First-principles data

At the hybrid DFT (HSE06) level, barium yttrium copper selenide (BaYCuSe3) (Cmcm) shows a calculated Eg (direct) of 2.114 eV.

At the DFT (r2SCAN) level, cristobalite-type phosphorus oxynitride (I212121) (temperature: 600 K) shows a grain-interior phonon thermal conductivity parallel to a at 100 nm grain size of 17 W/m·K, a κL along b in a single 100 nm grain of 20 W/m·K and a phonon thermal conductivity in the c direction inside one 100 nm grain of 16 W/m·K.

At the DFT (r2SCAN) level, cobalt germanide (Co7Ge4) (Cm) shows a mass density of 8.73 g/cm³, a decomposition energy (negative if stable) of 117 meV/atom, a cohesive energy per atom of 4.38 eV per atom and a N(EF) of 0.60 per eV per atom.

According to r2SCAN+rVV10, C16H14N4O4 (P-1) has a N 2p orbital occupancy per atom of 3.1 and a N 2p-band center vs. VBM (occupied states) of -5.53 eV.

At the r2SCAN+rVV10 with HSE06 band edges level, P63mc CdS(10-10) on P-421m BaTe3(100) shows a valence band step from BaTe3 to CdS of -0.804 eV and a conduction band step from BaTe3 to CdS of 0.00441 eV.

At the r2SCAN with HSE06 band edges level, a V_Cu center in Cu2HgGeSeS3 (Cm) (Δμ at the growth limit of lowest defect ΔHf) shows a defect formation energy ΔHD,q (q = 0, EF = EV) of 0.75 eV and a defect formation energy ΔHD,q (q = -1, EF = EV) of 0.79 eV.

At the PET-MAD-S 1.6 (machine-learned potential) level, BaPbSO6 (P312) (same cell size and shape as RaPbSO6) shows a frequency of the lowest Γ-point optical mode (negative values denote imaginary frequencies) of 92.73 cm^-1.

According to DFT (r2SCAN), VCrRu (Amm2) has a single-crystal elastic constant C44 of 98.0 GPa, a single-crystal elastic constant C55 of 108 GPa and a single-crystal elastic constant C66 of 117 GPa.

At the hybrid DFT (HSE06) level, strontium lutetium silver selenide (SrLuAgSe3) (Cmcm) (same cell size and shape as SrLaAgSe3) shows a calculated energy gap of 2.4 eV.

At the DFT (r2SCAN) level, TaNb4Se2S2 (C2/m) shows an EFG tensor eigenvalue Vzz for Ta of -32.1 ×10²¹ V/m², an asymmetry parameter of the electric field gradient at Ta of 0.12, a magnitude of CQ(Ta) of 2463 MHz, a highest NQR transition frequency for Ta of 527 MHz, an EFG tensor eigenvalue Vzz for Se of 7.09 ×10²¹ V/m² and an asymmetry parameter of the electric field gradient at Se of 0.59.

At the DFT (r2SCAN) level, the (110) surface of YbPtSb (F-43m) (ending in YbPtSb over YbPtSb) shows a vacuum work function of 3.7 eV.

At the DFT (r2SCAN) level, lanthanum iridium phosphide (LaIr2P) (P6222) shows a bulk modulus K of 182 GPa.

According to r2SCAN+rVV10, C16H32CoN2O16P4 (P-1) has a conduction-band density-of-states effective mass of 12 mₑ, a conduction band effective density of states Nc at room temperature of 9.9e+20 cm^-3, an energy separation to the next conduction band of the same spin of 1.22 eV, an absolute energy difference between the majority- and minority-spin conduction band edges of 1.40 eV, a hole DOS mass mdh of 13 mₑ and a valence-band effective DOS at room temperature of 1.1e+21 cm^-3.

At the r2SCAN+U shifted to the HSE06 gap level, Ba3CeCr2O9 (C2) shows a calculated energy difference ΔE (absorption onset minus band gap) of 0.20 eV, a threshold energy for direct absorption of 10 per micrometer of 2.74 eV, a linear absorption coefficient (direct transitions, 589 nm) of 0.00 per μm and a theoretical maximum power conversion efficiency of a 0.5 μm thick solar cell from direct absorption of 9.1 %.

At the DFT (r2SCAN) level, Sc2Ir3Si (R-3m) shows a ρλ figure of merit along the worst transport axis of 18.3 ×10⁻¹⁶ Ω m².

According to DFT (r2SCAN), potassium sodium iron hydride (K2NaFeH6) (C2/c) has a volume of 12 Å3/atom.